Computed values

Calculations on Al4Se3Po2 [C2/m] with r2SCAN+SOC yield a volume of the conventional unit cell (18 atoms) of 431.9 Å³.
With r2SCAN+rVV10, we obtain for ZnCrReO6 [P4_2nm] a volume of the conventional unit cell of 187.0 Å³, a number of atoms in the cell of 18 and a volume per atom of 10.39 Å³.
Calculations on alpha-ThSi2-type lanthanum disilicide with PET-OMat-S (machine-learned potential) yield a volume of the conventional unit cell of 260.4 Å³ and a number of formula units Z of 4.
Calculations on BaMg2Sb2 [I4/mmm] with vdW-DF2 yield a volume of the conventional unit cell (10 atoms) of 332.2 Å³ and a volume per atom of 33.22 Å³.
With revPBE+D3, we obtain for PbO-type iron monotelluride a volume of the conventional unit cell of 79.28 Å³ and a number of formula units Z of 2.
Calculations on Ba2Mg2AsPH2 [P31m] with mBEEF yield a volume of the conventional unit cell (Z = 3) of 534.4 Å³.
Calculations on Zr2PdNi3Al2 [P3m1] with PBEsol yield a volume of the conventional unit cell of 119.2 Å³ and a number of atoms in the cell of 8.
Calculations on Rb3NbPoSe3 [R3m] with r2SCAN+rVV10 yield a volume of the conventional unit cell (hexagonal axes) of 894.7 Å³ and a number of atoms in the cell of 24.
Calculations on KZnSb [P-6m2] with r2SCAN yield a volume of the conventional unit cell (Z = 1) of 94.53 Å³ and a volume per atom of 31.51 Å³.
Calculations on C6H4MoN6O8Zn2 [I-42m] with r2SCAN+rVV10 yield a volume of the conventional unit cell (Z = 4) of 1724 Å³.
Calculations on AgHg2BSe4 [I-4] with PBEsol yield a volume of the conventional unit cell of 375.7 Å³ and a number of formula units Z of 2.
Calculations on TaNb7AlGaGe2 [P1] with PBEsol yield a volume of the conventional unit cell of 200.4 Å³ and a number of formula units Z of 1.
With WC, we obtain for PMCA copper zinc tin selenide a volume of the conventional unit cell of 187.2 Å³ and a number of formula units Z of 1.
With r2SCAN+rVV10, we obtain for Rb3FeSe2I2 [I-4m2] a volume of the conventional unit cell (16 atoms) of 533.0 Å³.
With PBEsol, we obtain for In4GaAlSb6 [Cm] a volume of the conventional unit cell (24 atoms) of 784.4 Å³.
With r2SCAN+rVV10, we obtain for LiCuTe [F-43m] a volume of the conventional unit cell of 236.3 Å³ and a number of formula units Z of 4.